First-principles data

In experiments on LaCo2P2 (I4/mmm) at ambient pressure, the Sommerfeld coefficient is 19 mJ/(mol K²) (single crystal, C/T vs T^2 plot). According to PBEsol+DMFT, ThCr2Si2-type LaCo2P2 (space group I4/mmm) (at 6 GPa) has an electronic specific heat coefficient C_el/T of 27.300 mJ/(mol K²).

At the PBEsol+DMFT level, Zr5Fe4Rh intermetallic (space group P4/mmm, tetragonal) shows an electronic specific heat coefficient C_el/T of 30.88 mJ/(mol K²).

According to PBEsol+DMFT, FeMnNi intermetallic (space group I4mm, tetragonal) has an electronic specific heat coefficient C_el/T of 25.791 mJ/(mol K²).

At the PBEsol+DMFT level, MoIr3Co2 intermetallic (space group P-1, triclinic) shows an electronic specific heat coefficient C_el/T of 25.722 mJ/(mol K²).

According to PBEsol+DMFT, MoSiGe (space group I4mm, tetragonal) has an electronic specific heat coefficient C_el/T of 0.609 mJ/(mol K²).

According to PBEsol+DMFT, CoNi2Cu2 intermetallic (space group I4mm, tetragonal) has an electronic specific heat coefficient C_el/T of 74.10 mJ/(mol K²).

According to PBEsol+DMFT, Rb2VBr2I4 (space group I4/mmm, tetragonal) has an electronic specific heat coefficient C_el/T of 86.796 mJ/(mol K²).

At the PBEsol+DMFT level, the strontium copper oxide Sr2Cu3O5 (space group Cmmm, orthorhombic) shows an electronic specific heat coefficient C_el/T of 10.69 mJ/(mol K²).

According to PBEsol+DMFT, the zirconium nickel germanide Zr6NiGe2 (space group P-62m, hexagonal) has an electronic specific heat coefficient C_el/T of 22.671 mJ/(mol K²).

According to PBEsol+DMFT, HfTi3C3Si (space group R3m, rhombohedral) (uniaxially strained by +1% along [0001], zero transverse strain) has an electronic specific heat coefficient C_el/T of 6.456 mJ/(mol K²).

At the PBEsol+DMFT level, NaLaNiCuAs2 (space group P-6m2, hexagonal) (+1.6% equibiaxial strain in (0001)) shows an electronic specific heat coefficient C_el/T of 7.926 mJ/(mol K²).

At the PBEsol+DMFT level, SrNiSiN (space group P4/nmm) shows an electronic specific heat coefficient C_el/T of 3.124 mJ/(mol K²).

At the PBEsol+DMFT level, a (100) film of CrCo5 intermetallic (t_film ≈ 7 Å, surface ∥ parent {110}_cubic, outermost Co → Rh) shows an electronic specific heat coefficient C_el/T of 37.176 mJ/(mol K²).

According to PBEsol+DMFT, Ba2Fe2Rh2As3P (space group C2, monoclinic) has an electronic specific heat coefficient C_el/T of 16.37 mJ/(mol K²).

At the PBEsol+DMFT level, RuIr (space group P-6m2) shows an electronic specific heat coefficient C_el/T of 4.648 mJ/(mol K²).

At the PBEsol+DMFT level, NiZnAs (space group F-43m) shows an electronic specific heat coefficient C_el/T of 3.150 mJ/(mol K²).

According to PBEsol+DMFT, Ni2W2S3Se5 (space group P3m1) has an electronic specific heat coefficient C_el/T of 9.37 mJ/(mol K²).

According to PBEsol+DMFT, YTiIr2Al intermetallic (space group I-4m2, tetragonal) has an electronic specific heat coefficient C_el/T of 9.170 mJ/(mol K²).

At the PBEsol+DMFT level, a sheet of cobalt selenide CoSe (space group R-3m, rhombohedral) (4-layer) shows an electronic specific heat coefficient C_el/T of 6.254 mJ/(mol K²).

Experiment gives Nb0.25Zr0.75 (alloy, Im-3m) a Sommerfeld coefficient of 6.7 mJ/(mol K²) (polycrystal, arc-melted, annealed at 1000 C). According to PBEsol+DMFT, NbZr3 intermetallic (space group Pmm2, orthorhombic) has an electronic specific heat coefficient C_el/T of 10.556 mJ/(mol K²).

According to PBEsol+DMFT, VGe2 (space group I4/mmm) has an electronic specific heat coefficient C_el/T of 3.645 mJ/(mol K²).

According to PBEsol+DMFT, ZrTi7Au2Ag2 intermetallic (space group I4mm, tetragonal) (+0.75% equibiaxial strain in (001)) has an electronic specific heat coefficient C_el/T of 15.82 mJ/(mol K²).

According to PBEsol+DMFT, the chromium aluminum boride Cr2AlB (space group P6_3/mmc, hexagonal) (under uniaxial strain of -1.6% in the [11-20] direction) has an electronic specific heat coefficient C_el/T of 13.780 mJ/(mol K²).

According to PBEsol+DMFT, the nickel oxide Ni3O8 (space group R-3, rhombohedral) (remark: not the ground state) has an electronic specific heat coefficient C_el/T of 78.09 mJ/(mol K²).